Computed values

When Cu6CrO8 [Pm-3] is calculated with r2SCAN+U, the constant-volume heat capacity (Cv, 50 K) is 34 J/(mol K), the constant-volume heat capacity (Cv, 100 K) is 112 J/(mol K), the constant-volume heat capacity (Cv, 200 K) is 230 J/(mol K), the constant-volume heat capacity (Cv, 298 K) is 290 J/(mol K), the constant-volume heat capacity (Cv, 600 K) is 350 J/(mol K) and the constant-volume heat capacity (Cv, 1000 K) is 364 J/(mol K).
When Zr8C4O [P-4m2] is calculated with DFT-r2SCAN, the phonon entropy at 50 K is 16 J/(mol K), the phonon entropy at 100 K is 74 J/(mol K), the phonon entropy at 200 K is 196 J/(mol K), the phonon entropy at 298 K is 295 J/(mol K), the phonon entropy at 600 K is 498 J/(mol K) and the phonon entropy at 1000 K is 658 J/(mol K).
When HfGa [Pbcm] is calculated with DFT-r2SCAN, the energy above the ground-state hull is 29 meV/atom, the E_coh is 5.18 eV/atom, the DOS at the Fermi level is 0.40 per eV per atom, the Sommerfeld constant without mass enhancement is 1.90 mJ/(mol K²), the density ρ is 11.27 g/cm^3 and the E_form (SOC) is -0.575 eV/atom.
We ran DFT-r2SCAN on Y2Ir2Sn [C2/c] and found that its energy above the ground-state hull is 0.0 meV/atom, its E_coh is 6.06 eV/atom, its DOS at the Fermi level is 0.70 per eV per atom, its Sommerfeld constant without mass enhancement is 8.20 mJ/(mol K²), its density ρ is 10.49 g/cm^3 and its E_form (SOC) is -0.900 eV/atom.
We ran DFT-PBEsol on BAl2N3 [Cmc2_1] and found that its lowest zone-center optical phonon frequency (negative if imaginary) is 267.5 cm^-1, its coefficient of linear expansion at 300 K averaged over the three principal axes is 2.683 ppm/°C, its thermodynamic Grüneisen parameter γ_th at 300 K is 0.766, its C_p at 300 K is 81.30 J/(mol K) and its 298.15 K entropy is 49.164 J/(mol K).
We ran PBEsol+DMFT on the HfTiGe(001) surface [I4/mmm] (slab thickness = 7.4 Å) and found that its electronic specific-heat coefficient γ is 8.619 mJ/(mol K²).
When amorphous In48Ga32Sn20 oxide is calculated with r2SCAN+rVV10 (remark: a learned potential made the glass), the S_vib(300 K) is 2.51 k_B per atom and the zero-point vibrational energy is 65.4 meV/atom.
We ran PBEsol+DMFT on the Ta4FeRh(101) surface [P4/mcc] (slab thickness = 3.9 Å) and found that its electronic specific-heat coefficient γ is 13.014 mJ/(mol K²).
We ran r2SCAN+rVV10 on In4As3P [P-43m] and found that its 300 K volume is 27.59 Å³ per atom, its density ρ at T = 300 K is 5.38 g/cm^3, its static bulk modulus B_0 is 63 GPa, its K(T = 0 K) is 62 GPa, its K(T = 300 K) is 61 GPa and its Cp at 300 K is 188.0 J/(mol K).
We ran PBEsol+DMFT on Ti2ZnN [P63/mmc] (+2% biaxial strain in the (0001) plane) and found that its electronic specific-heat coefficient γ is 5.092 mJ/(mol K²).
When Ca6Zn2Al [Immm] is calculated with DFT-r2SCAN, the energy above the ground-state hull is 19 meV/atom, the E_coh is 2.28 eV/atom, the DOS at the Fermi level is 0.61 per eV per atom, the Sommerfeld constant without mass enhancement is 12.96 mJ/(mol K²) and the density ρ is 2.38 g/cm^3.
When NbSe2 [R-3m] is calculated with PBEsol+DMFT, the electronic specific-heat coefficient γ is 5.520 mJ/(mol K²). When NbSe2 (P63/mmc) is measured, the Sommerfeld coefficient is 20.49 mJ/(mol K²).
We ran PBEsol+DMFT on the (110) surface of IrCo2Ni2Al5 [P4mm] (4.1 Å film) and found that its electronic specific-heat coefficient γ is 52.83 mJ/(mol K²).
When FeIr2Al3 [P4/mmm] is calculated with PBEsol+DMFT, the electronic specific-heat coefficient γ is 7.200 mJ/(mol K²).
We ran DFT-r2SCAN on Ca3Pa2PuP6 [C2/m] and found that its energy above the ground-state hull is 18 meV/atom, its E_coh is 5.02 eV/atom, its DOS at the Fermi level is 0.56 per eV per atom, its Sommerfeld constant without mass enhancement is 15.7 mJ/(mol K²), its density ρ is 5.83 g/cm^3 and its E_form (SOC) is -1.488 eV/atom.
We ran r2SCAN+rVV10 on amorphous Si78Zr22 oxynitride with 29% N (remark: a learned potential made the glass) and found that its S_vib(300 K) is 1.66 k_B per atom and its zero-point vibrational energy is 98.5 meV/atom.
When Ca2InN [Cmcm] is calculated with DFT-r2SCAN, the phonon entropy at 50 K is 16.8 J/(mol K), the phonon entropy at 100 K is 43.6 J/(mol K), the phonon entropy at 200 K is 90.8 J/(mol K), the phonon entropy at 298 K is 124.8 J/(mol K), the phonon entropy at 600 K is 190.4 J/(mol K) and the phonon entropy at 1000 K is 240.8 J/(mol K).
We ran DFT-r2SCAN on Zr5Sn3P [P6_3/mcm] and found that its energy above the ground-state hull is 0.0 meV/atom, its E_coh is 5.55 eV/atom, its DOS at the Fermi level is 0.42 per eV per atom, its Sommerfeld constant without mass enhancement is 9.00 mJ/(mol K²), its density ρ is 7.34 g/cm^3 and its E_form (SOC) is -0.926 eV/atom.
We ran DFT-r2SCAN on ScCoGa [P-62m] and found that its energy above the ground-state hull is 77 meV/atom, its E_coh is 4.30 eV/atom, its DOS at the Fermi level is 0.58 per eV per atom, its Sommerfeld constant without mass enhancement is 4.08 mJ/(mol K²) and its density ρ is 6.23 g/cm^3.
When LaPt3P [I4mm] is calculated with DFT-r2SCAN, the energy above the ground-state hull is 33 meV/atom, the E_coh is 5.98 eV/atom, the DOS at the Fermi level is 0.46 per eV per atom, the Sommerfeld constant without mass enhancement is 5.40 mJ/(mol K²), the density ρ is 13.68 g/cm^3 and the E_form (SOC) is -1.083 eV/atom.
When Co2S [Cmcm] (at 2 GPa) is calculated with PBEsol+DMFT, the electronic specific-heat coefficient γ is 7.878 mJ/(mol K²).
When BaAg4Ge2 [Cmmm] is calculated with DFT-r2SCAN, the energy above the ground-state hull is 51 meV/atom, the E_coh is 3.26 eV/atom, the DOS at the Fermi level is 0.37 per eV per atom, the Sommerfeld constant without mass enhancement is 6.16 mJ/(mol K²) and the density ρ is 7.88 g/cm^3.
When chalcopyrite BeSnP2 is calculated with DFT-r2SCAN, the constant-volume heat capacity (Cv, 50 K) is 15.2 J/(mol K), the constant-volume heat capacity (Cv, 100 K) is 36.0 J/(mol K), the constant-volume heat capacity (Cv, 200 K) is 66.8 J/(mol K), the constant-volume heat capacity (Cv, 298 K) is 81.2 J/(mol K), the constant-volume heat capacity (Cv, 600 K) is 94.4 J/(mol K) and the constant-volume heat capacity (Cv, 1000 K) is 97.6 J/(mol K).
We ran DFT-r2SCAN on LaMgZn2In [I-4m2] and found that its energy above the ground-state hull is 0.0 meV/atom, its E_coh is 2.63 eV/atom, its DOS at the Fermi level is 0.48 per eV per atom, its Sommerfeld constant without mass enhancement is 5.65 mJ/(mol K²) and its density ρ is 6.04 g/cm^3.
When Co4CuGa5 [P4/mmm] is calculated with DFT-r2SCAN, the energy above the ground-state hull is 35 meV/atom, the E_coh is 3.85 eV/atom, the DOS at the Fermi level is 0.31 per eV per atom, the Sommerfeld constant without mass enhancement is 7.3 mJ/(mol K²) and the density ρ is 9.00 g/cm^3.
When Zn2(O2)F4 [C2/m] is calculated with r2SCAN+rVV10, the phonon entropy at 50 K is 36.0 J/(mol K), the phonon entropy at 100 K is 86.4 J/(mol K), the phonon entropy at 200 K is 172.8 J/(mol K), the phonon entropy at 298 K is 236.8 J/(mol K), the phonon entropy at 600 K is 362.4 J/(mol K) and the phonon entropy at 1000 K is 460.8 J/(mol K).
We ran first-order quasi-harmonic phonons in HSE06 (with r2SCAN's k-mesh correction) on rutile MgF2 [P42/mnm] and found that its Reuss bulk modulus B_R at 300 K (HSE06) is 94.0 GPa, its mean linear thermal expansion coefficient from 300 to 1000 K calculated with HSE06 is 13.3 ppm/°C, its coefficient of linear thermal expansion α_L at 300 K, averaged over directions (HSE06 hybrid functional) is 11.0 ppm/°C, its mode-averaged Gruneisen parameter ⟨γ⟩ from HSE06 at T = 300 K is 1.04, its C_p(300 K) from HSE06 is 61.8 J/(mol K) and its (∂P/∂T)_V at 300 K (HSE06) is 3.17 MPa/K. In the lab, it shows a bulk modulus of 102 GPa (298 K), a linear thermal expansion coefficient of 11.5 10⁻⁶/K, a Grüneisen parameter of 1.211 (rutile, 293 K, using Hill average bulk modulus, pulse ultrasonic) and a heat capacity of 61.6 J/(mol K) (298 K).
When CoNi4Cu [P4/mmm] is calculated with PBEsol+DMFT, the electronic specific-heat coefficient γ is 96.24 mJ/(mol K²).
We ran r2SCAN+rVV10 on amorphous As–Sb–S (29 at.% As, 33 at.% Sb and 38 at.% S) (remark: a learned potential made the glass) and found that its S_vib(300 K) is 4.62 k_B per atom and its zero-point vibrational energy is 29.9 meV/atom.
We ran DFT-r2SCAN on K2PtC2 [P-3m1] and found that its phonon entropy at 50 K is 29.0 J/(mol K), its phonon entropy at 100 K is 67.5 J/(mol K), its phonon entropy at 200 K is 123.5 J/(mol K), its phonon entropy at 298 K is 162.5 J/(mol K), its phonon entropy at 600 K is 239.0 J/(mol K) and its phonon entropy at 1000 K is 299.0 J/(mol K).
When GaCrV3Se8 [R3m] is calculated with DFT-r2SCAN, the phonon entropy at 50 K is 39 J/(mol K), the phonon entropy at 100 K is 136 J/(mol K), the phonon entropy at 200 K is 306 J/(mol K), the phonon entropy at 298 K is 422 J/(mol K), the phonon entropy at 600 K is 641 J/(mol K) and the phonon entropy at 1000 K is 806 J/(mol K).
We ran PBEsol+DMFT on C15 LaNi2 [Fd-3m] and found that its electronic specific-heat coefficient γ is 3.369 mJ/(mol K²). In the lab, LaNi2 (phase not stated) shows a Sommerfeld coefficient of 12.519 mJ/(mol K²) (low-temperature heat capacity).